Simulation summary

ZrTa in P4/nmm
functional: r2SCAN meta-GGA
elastic stiffness C11: 197 GPa
elastic stiffness C12: 83.6 GPa
elastic stiffness C13: 97.5 GPa
elastic stiffness C33: 162 GPa
elastic stiffness C44: 53.3 GPa
elastic stiffness C66: 52.1 GPa

NdNiAl in P-62m
functional: r2SCAN meta-GGA
elastic stiffness C11: 120 GPa
elastic stiffness C12: 57.8 GPa
elastic stiffness C13: 73.9 GPa
elastic stiffness C33: 147 GPa
elastic stiffness C44: 50.7 GPa

Fe3Co in Imma
functional: r2SCAN meta-GGA
elastic stiffness C44: 68.2 GPa
elastic stiffness C55: 131 GPa
elastic stiffness C66: 128 GPa

Ag2MnAlS4 in I-4
functional: r2SCAN meta-GGA
elastic stiffness C16: -0.8 GPa

Ba4Bi2O in P21/m
functional: r2SCAN+rVV10
elastic stiffness C11: 42.5 GPa
elastic stiffness C12: 9.7 GPa
elastic stiffness C13: 15.4 GPa
elastic stiffness C22: 40.3 GPa
elastic stiffness C23: 12.3 GPa
elastic stiffness C33: 62.9 GPa

HfTi2NiPd3As4 in Pm
functional: r2SCAN meta-GGA
elastic stiffness C11: 183 GPa
elastic stiffness C12: 108 GPa
elastic stiffness C13: 95.0 GPa
elastic stiffness C22: 212 GPa
elastic stiffness C23: 117 GPa
elastic stiffness C33: 247 GPa

CaAgSn2S4 in P2/m
functional: r2SCAN meta-GGA
elastic stiffness C44: 36.2 GPa
elastic stiffness C55: 31.5 GPa
elastic stiffness C66: 26.7 GPa
elastic stiffness C15: -7.1 GPa
elastic stiffness C25: 9.1 GPa
elastic stiffness C35: -0.6 GPa

Li4Nd3Ge4 in Immm
functional: r2SCAN meta-GGA
elastic stiffness C11: 134 GPa
elastic stiffness C12: 42.6 GPa
elastic stiffness C13: 25.2 GPa
elastic stiffness C22: 99.0 GPa
elastic stiffness C23: 21.4 GPa
elastic stiffness C33: 146 GPa

AgCrTe2 in R3m
functional: r2SCAN+rVV10
elastic stiffness C11: 85.7 GPa
elastic stiffness C12: 33.6 GPa
elastic stiffness C13: 48.1 GPa
elastic stiffness C33: 112 GPa
elastic stiffness C44: 14.7 GPa
elastic stiffness C14: -3.5 GPa

Ag3MnF6 in P21/c
functional: r2SCAN+U
elastic stiffness C11: 72.1 GPa
elastic stiffness C12: 65.5 GPa
elastic stiffness C13: 49.4 GPa
elastic stiffness C22: 84.0 GPa
elastic stiffness C23: 56.6 GPa
elastic stiffness C33: 69.6 GPa

Ba2HfTiO6 in P4mm
functional: r2SCAN meta-GGA
elastic stiffness C11: 320 GPa
elastic stiffness C12: 94.1 GPa
elastic stiffness C13: 87.0 GPa
elastic stiffness C33: 230 GPa
elastic stiffness C44: 103 GPa
elastic stiffness C66: 102 GPa

Sc4Ag3In in R-3m
functional: r2SCAN meta-GGA
elastic stiffness C11: 141 GPa
elastic stiffness C12: 65.5 GPa
elastic stiffness C13: 49.0 GPa
elastic stiffness C33: 154 GPa
elastic stiffness C44: 30.1 GPa
elastic stiffness C14: -17.6 GPa

lithium trihydrogen selenite (Li(H2SeO3)(HSeO3)) in Pc
functional: r2SCAN meta-GGA
elastic stiffness C44: 31.0 GPa
elastic stiffness C55: 18.2 GPa
elastic stiffness C66: 18.3 GPa
elastic stiffness C15: 2.6 GPa
elastic stiffness C25: 3.9 GPa
elastic stiffness C35: 0.0 GPa

Na4CrSbO6 in C2
functional: r2SCAN+U
elastic stiffness C11: 241 GPa
elastic stiffness C12: 68.4 GPa
elastic stiffness C13: 36.7 GPa
elastic stiffness C22: 242 GPa
elastic stiffness C23: 35.9 GPa
elastic stiffness C33: 180 GPa

Gd2Zn6Ge3 in P-62m
functional: r2SCAN meta-GGA
elastic stiffness C11: 166 GPa
elastic stiffness C12: 52.4 GPa
elastic stiffness C13: 47.4 GPa
elastic stiffness C33: 162 GPa
elastic stiffness C44: 57.1 GPa

YTiO3 in Cc
functional: r2SCAN+U
elastic stiffness C11: 215 GPa
elastic stiffness C12: 84.4 GPa
elastic stiffness C13: 126 GPa
elastic stiffness C22: 192 GPa
elastic stiffness C23: 117 GPa
elastic stiffness C33: 284 GPa

SrCa3O4 in Pm-3m
functional: r2SCAN meta-GGA
elastic stiffness C11: 216 GPa
elastic stiffness C12: 56.4 GPa
elastic stiffness C44: 70.8 GPa

Mn2O3F in Amm2
functional: r2SCAN+U
elastic stiffness C44: 23.1 GPa
elastic stiffness C55: 53.2 GPa
elastic stiffness C66: 118 GPa

GaAlO3 in Pna21
functional: r2SCAN meta-GGA
elastic stiffness C11: 353 GPa
elastic stiffness C12: 165 GPa
elastic stiffness C13: 135 GPa
elastic stiffness C22: 327 GPa
elastic stiffness C23: 137 GPa
elastic stiffness C33: 336 GPa

wurtzite-kesterite Ag2ZnSiS4
functional: r2SCAN meta-GGA
elastic stiffness C46: -0.7 GPa

HfZrPdCu in Amm2
functional: r2SCAN meta-GGA
elastic stiffness C44: -1.1 GPa
elastic stiffness C55: 75.7 GPa
elastic stiffness C66: 73.1 GPa

LaY2Sb2 in P4/mbm
functional: r2SCAN+rVV10
elastic stiffness C11: 129 GPa
elastic stiffness C12: 37.4 GPa
elastic stiffness C13: 29.9 GPa
elastic stiffness C33: 116 GPa
elastic stiffness C44: 36.8 GPa
elastic stiffness C66: 46.2 GPa

V12MnGe3 in Pmmm
functional: r2SCAN meta-GGA
elastic stiffness C11: 318 GPa
elastic stiffness C12: 110 GPa
elastic stiffness C13: 110 GPa
elastic stiffness C22: 337 GPa
elastic stiffness C23: 98.8 GPa
elastic stiffness C33: 323 GPa

copper divanadate (Cu2V2O7) in Fdd2
functional: PBEsol+U
elastic stiffness C11: 65.1 GPa
elastic stiffness C12: 59.6 GPa
elastic stiffness C13: 77.2 GPa
elastic stiffness C22: 91.9 GPa
elastic stiffness C23: 74.4 GPa
elastic stiffness C33: 203 GPa